Simulation summary

RbScO2 [#194], [1-100] axis strained uniaxially by +2% by r2SCAN meta-GGA -> lattice parameter along the a axis 3.294 Å, cell parameter along the c axis 12.75 Å, ρ 4.558 g/cm³, mean nearest-neighbour (NN) spacing 2.329 Å, minimum distance from O to its nearest neighbors 2.159 Å, longest O bond length in the first coordination shell 2.194 Å [measured: unstrained RbScO2 (β, P63/mmc): a = 3.25, c = 12.79 Å (X-ray diffraction)]
Pd4S [#114], 300 K by r2SCAN meta-GGA (remark: metallic, and in good metals electrons carry most of the heat; the lattice part leaves out scattering by electrons, so may be too high) -> Wiedemann–Franz estimate of κe at room temperature 13 W m-1 K-1, κph 1.5 W m-1 K-1, κL (isotopically pure) 1.5 W m-1 K-1, lattice thermal conductivity of a polycrystal with 100 nm grains 1.4 W m-1 K-1, lattice thermal diffusivity 0.57 mm²/s, isochoric volumetric heat capacity 2.64 MJ/(m³ K), mode-heat-capacity-weighted average anharmonic linewidth as a percentage of frequency 4.8
Mg5STe4 [I-4] by DFT-LDA -> formation enthalpy -0.9 eV per atom
KCaCl3 [Pm-3m], holes by HSE06 with spin–orbit coupling -> thermopower S with 1e+18 carriers/cm³ at 600 K 796 μV/K, thermopower S with 1e+19 carriers/cm³ at 600 K 598 μV/K, thermopower S with 1e+20 carriers/cm³ at 600 K 400 μV/K, thermopower S with 1e+21 carriers/cm³ at 600 K 204 μV/K
PbI2/PtSeTe bilayer by r2SCAN+rVV10 -> interlayer binding energy per unit area 10.72 meV/Å^2, separation between the two sheets 3.812 Å
CuSnBiTe3 [P21/m], (100) surface, 9.0 Å film by r2SCAN meta-GGA -> density of states within about 0.2 eV of the Fermi energy 0.184 states/eV per atom
Ti2Ir2In [#127] by r2SCAN meta-GGA -> atomic volume 17 Å³/atom
CrAlGa3 [R-3m] by WC (remark: doubtful) -> density of states within about 0.4 eV of the Fermi energy 0.226 states/eV per atom